Computed values

At the r²SCAN level, MgZn₅O₆ [P-3m1] (+1% [0001] uniaxial strain) shows a mean transverse strain of -0.263 %. At the r²SCAN level, infinite-layer CaCuO₂ (-0.75% [110] uniaxial strain) shows a mean transverse strain of 0.161 %. According to r²SCAN+D3(BJ), 2H beta-GaSe (-0.75% [1-100] uniaxial strain) has a mean transverse strain of 0.165 %. According to r²SCAN, Hg₃SSe₂ [P3m1] (-1.6% [11-20] uniaxial strain) has a mean transverse strain of 0.599 %. At the HSE level, Mg₅ZnTe₆ [P-31m] (+2% [0001] uniaxial strain) shows a mean transverse strain of -0.451 %.